Computed values

With DFT-r2SCAN, we obtain for Sr3Au8 (Immm) a ⟨q_Bader⟩(Sr) of 1.48 e and a ⟨q_Bader⟩(Au) of -0.56 e.

With DFT-r2SCAN, we obtain for RhPt3Bi4 (P2/m) a ⟨q_Bader⟩(Rh) of -0.45 e, a ⟨q_Bader⟩(Pt) of -0.71 e and a ⟨q_Bader⟩(Bi) of 0.65 e.

With DFT-r2SCAN, we obtain for Sr4Al6MoO16 (I-4m2) a ⟨q_Bader⟩(Sr) of 1.68 e, a ⟨q_Bader⟩(Al) of 2.57 e, a ⟨q_Bader⟩(Mo) of 2.66 e and a ⟨q_Bader⟩(O) of -1.55 e.

Calculations on Co2ZnGe2 (Pmma) with DFT-r2SCAN yield a ⟨q_Bader⟩(Co) of -0.10 e, a ⟨q_Bader⟩(Zn) of 0.21 e and a ⟨q_Bader⟩(Ge) of 0.00 e.

With DFT-r2SCAN, we obtain for BaGd2PdO5 (P4/mbm) a ⟨q_Bader⟩(Ba) of 1.54 e, a ⟨q_Bader⟩(Gd) of 2.11 e, a ⟨q_Bader⟩(Pd) of 0.74 e and a ⟨q_Bader⟩(O) of -1.30 e.

Calculations on Ba2Pd4In3Sn (P-4m2) with DFT-r2SCAN yield a ⟨q_Bader⟩(Ba) of 1.29 e, a ⟨q_Bader⟩(Pd) of -0.87 e, a ⟨q_Bader⟩(In) of 0.28 e and a ⟨q_Bader⟩(Sn) of 0.09 e.

Calculations on Ba2NiIrSi2 (P-4m2) with r2SCAN+rVV10 yield a ⟨q_Bader⟩(Ba) of 0.93 e, a ⟨q_Bader⟩(Ni) of -0.25 e, a ⟨q_Bader⟩(Ir) of -1.96 e and a ⟨q_Bader⟩(Si) of 0.18 e.

Calculations on NaCeAgSe3 (P2_1/m) with r2SCAN+rVV10 yield a ⟨q_Bader⟩(Na) of 0.87 e, a ⟨q_Bader⟩(Ag) of 0.17 e, a ⟨q_Bader⟩(Ce) of 1.82 e and a ⟨q_Bader⟩(Se) of -0.95 e.

Calculations on Nb2Rh9Cu (P4/mmm) with DFT-r2SCAN yield a ⟨q_Bader⟩(Nb) of 1.52 e, a ⟨q_Bader⟩(Rh) of -0.36 e and a ⟨q_Bader⟩(Cu) of 0.23 e.

With DFT-r2SCAN, we obtain for CoNiZnGe (F-43m) a ⟨q_Bader⟩(Co) of -0.05 e, a ⟨q_Bader⟩(Ni) of -0.24 e, a ⟨q_Bader⟩(Zn) of 0.35 e and a ⟨q_Bader⟩(Ge) of -0.06 e.

Calculations on CsRb2HgH5 (I4/mcm) with DFT-r2SCAN yield a ⟨q_Bader⟩(Cs) of 0.78 e, a ⟨q_Bader⟩(Rb) of 0.80 e, a ⟨q_Bader⟩(Hg) of 0.07 e and a ⟨q_Bader⟩(H) of -0.49 e.

Calculations on Ti12PtAl3 (P4/mmm) with DFT-r2SCAN yield a ⟨q_Bader⟩(Ti) of 0.57 e, a ⟨q_Bader⟩(Pt) of -2.73 e and a ⟨q_Bader⟩(Al) of -1.38 e.